Calculated properties

1. Mg2Rh5AlB2 (space group P4/mbm): r²SCAN states at the Fermi level per eV per atom of its element (Rh 4d) 0.30, states at the Fermi level per eV per atom of its element (Al 3p) 0.20, states at the Fermi level per eV per atom of its element (B 2p) 0.16
2. Ir2 O6 W1 (space group P42/mnm, no. 136): r²SCAN+U with the gap of HSE06, with independent particles film's extinction coefficient k at 365 nm 1.49, film's refractive index n at 365 nm 1.83
3. tristrontium aluminate (space group R32, no. 155): an optimally tuned hybrid (PBE-based) tuned share of exact exchange at short range 31.5 %, spread of the Wannier function that it's tuned on 1.15 Å²
4. Pt1 V7 (space group Im-3m, no. 229), palladium atom occupying a platinum lattice site, 1 of 4 replaced: PBEsol substitution energy 1.26 eV
5. ordered ScTe0.5S0.5 (space group P63/mmc, no. 194): PBEsol resistivity at 300 K 28.3 μΩ cm
6. Al1 In2 N2 Sb1 (space group P3m1, no. 156): MACE-MPA-0 (machine-learned potential) lowest optical phonon at the zone centre (negative if imaginary) 31.62 cm⁻¹
7. Ti2Co2Al (space group Immm): EAM (force field) (remark: doubtful: it relaxed to a cell whose proportions differ from the given one's by over 8%) lowest optical phonon at the zone centre (negative if imaginary) -69.83 cm⁻¹
8. tetragonal SrWO4 (101) with a hexagonal CdS (10-10) overlayer: r²SCAN+rVV10 work of separation 0.660 J/m², shortest distance across 2.28 Å, interface dipole 1.86 eV
9. V2CP MAX phase: PBEsol volume 10.8 Å³ per atom
10. C14H17NO3 (space group P-1, no. 2): r²SCAN+rVV10 shifted to the HSE06 gap onset of direct absorption at 1 per μm 3.41 eV, theoretical onset above band gap 0.14 eV, onset of direct absorption at 10 per μm 3.42 eV, direct absorption at 589 nm 0.00 per μm, efficiency of an ideal solar cell 0.5 μm thick by direct absorption 1.6 %
11. C16H18O4 (space group P21/c): r²SCAN+rVV10 theoretical band gap 3.57 eV
12. Ag1 Al4 Ba2 Zn3 (space group P-4m2, no. 115): r²SCAN field gradient Vzz (Ba) 2.40 ×10²¹ V/m², field gradient's asymmetry (Ba) 0.33, quadrupole coupling size (Ba) 13.7 MHz, highest NQR line (Ba) 6.98 MHz